Task: estimate the r2SCAN+rVV10 result for LaWO5 in Cmmm.
Answer: largest atom-resolved magnetic moment 0.22 Bohr magnetons, saturation magnetic polarisation Js 0.00 T and FM stabilisation energy against the most favourable competing order -13 meV per magnetic atom

Task: estimate the N12 result for GaAl4N5 in Imm2.
Answer: theoretical smallest direct gap 3.192 eV

Task: estimate the r2SCAN+rVV10 result for P63/mmc MoSe2(0001) on Imma Ca3GeO(110).
Answer: work of interfacial separation 0.635 J/m², shortest interfacial contact distance 2.67 Å and interfacial dipole energy 1.67 eV

Q: What does r2SCAN+D3(BJ) give for C16H20S2 in P-1?
A: The length of lattice vector a is 6.718 Å, the lattice constant b is 7.366 Å, the c lattice constant is 7.732 Å, the mass density is 1.329 g/cm^3 and the mean nearest-neighbour distance is 1.156 Å.

Q: What does r2SCAN+rVV10 give for ordered Hf0.5Zr0.5Se1.5Te0.5 in P3m1 (+1% (0001) biaxial strain) (remark: without LO-TO splitting)?
A: The top zone-centre optical mode is 248 cm^-1.

Task: estimate the r2SCAN shifted to the HSE06 gap result for Ba2PuO5 in C2/c.
Answer: n∞ 2.01, electronic contribution to the dielectric constant 4.04, refractive index n (λ = 589 nm) 2.07, long-wavelength birefringence 0.067, Δn at 589 nm 0.038 and direct optical absorption onset E_onset at 1 μm⁻¹ 3.00 eV

Q: What does r2SCAN meta-GGA give for CaNiSn3 in I4mm?
A: The shortest Ni–Sn bond length is 2.45 Å and the shortest Ca–Sn bond length is 3.37 Å.

Q: What does r2SCAN+rVV10 give for monoclinic K2TeBr6 in P21/c?
A: The root-mean-square displacement of K along one axis at 0 K is 0.075 Å, the root-mean-square displacement of Te along one axis at 0 K is 0.042 Å and the root-mean-square displacement of Br along one axis at 0 K is 0.058 Å.